crystal  symmetry  theory  result
cubic Ag2 Mn1 Sn1  Fm-3m  DFT-PBEsol  unit cell volume 282.7 Å³; number of formula units Z 4; volume per atom 17.67 Å³
tetragonal Nb2 Si1  I4/mcm  DFT-PBEsol  volume of the unit cell 191.5 Å³; number of atoms in the cell 12
γ-TiAl  P4/mmm  SCAN+rVV10  conventional cell volume 31.93 Å³; number of formula units Z 1; volume per atom 15.97 Å³
tetragonal Li2 Nb1 O6 Ta1  P4/mmm  SevenNet-0 (machine-learned potential)  volume of the conventional unit cell 125.9 Å³; number of formula units Z 1
tetragonal Al2 Ru3 Ti1  P4/mmm  DFT-PBE  volume of the conventional unit cell 83.52 Å³; number of formula units Z 1; volume per atom 13.92 Å³
monoclinic Al1 B2 N4 Sc1  Pm  DFT (r2SCAN)  volume of the conventional unit cell (8 atoms) 70.61 Å³; volume per atom 8.826 Å³
tetragonal C2 Mn6 Si1 Sn1  P4/mmm  SevenNet-0 (machine-learned potential)  unit-cell volume 110.3 Å³; number of atoms in the cell 10
trigonal S1 Zn1  P3m1  Stillinger-Weber (force field)  unit-cell volume (20 atoms) 395.0 Å³